First-principles data

- ThMn2SiC [Cmcm]: DFT (r2SCAN) crystallographic density Dx 8.08 g/cm³, energy above the convex hull of competing phases -65 meV/atom, cohesive energy 5.45 eV/atom, density of states at the Fermi level 0.12 per eV per atom
- SrRhH7 [P2/c]: DFT-LDA crystallographic density Dx 4.14 g/cm³
- PtIn4 [I41/amd]: DFT (PBE) crystallographic density Dx 8.56 g/cm³, energy above the convex hull of competing phases 48 meV/atom, cohesive energy 3.19 eV/atom, density of states at the Fermi level 0.44 per eV per atom
- KAlH2F2 [Pc]: r2SCAN+rVV10 crystallographic density Dx 2.43 g/cm³, cohesive energy 3.81 eV/atom
- LiY2B6 [P6/mmm]: DFT (r2SCAN) crystallographic density Dx 4.09 g/cm³, cohesive energy 5.63 eV/atom, density of states at the Fermi level 0.36 per eV per atom
- ThCo [Cmcm]: DFT (r2SCAN) crystallographic density Dx 11.83 g/cm³, cohesive energy 5.50 eV/atom, density of states at the Fermi level 0.65 per eV per atom
- Ni2(BO3)(BrO3) [R3]: r2SCAN+U crystallographic density Dx 4.91 g/cm³, energy above the convex hull of competing phases 120 meV/atom
- LiMnMoF6 [P-31c]: DFT (r2SCAN) crystallographic density Dx 4.19 g/cm³, energy above the convex hull of competing phases -8 meV/atom, cohesive energy 4.58 eV/atom
- Gd2LuSi2H4 [Cmmm]: DFT (r2SCAN) crystallographic density Dx 7.27 g/cm³, cohesive energy 4.18 eV/atom, density of states at the Fermi level 0.19 per eV per atom
- TaPt5Si [P4/mmm]: DFT (r2SCAN) crystallographic density Dx 18.12 g/cm³, energy above the convex hull of competing phases 7 meV/atom, cohesive energy 6.62 eV/atom, density of states at the Fermi level 0.35 per eV per atom
- Cs3Ru2O8 [R-3m]: DFT (r2SCAN) crystallographic density Dx 4.42 g/cm³, energy above the convex hull of competing phases -24 meV/atom, cohesive energy 4.28 eV/atom, density of states at the Fermi level 0.70 per eV per atom
- Hf4TaNb3O18 [P1]: r2SCAN+rVV10 crystallographic density Dx 9.18 g/cm³, energy above the convex hull of competing phases 9 meV/atom, cohesive energy 7.49 eV/atom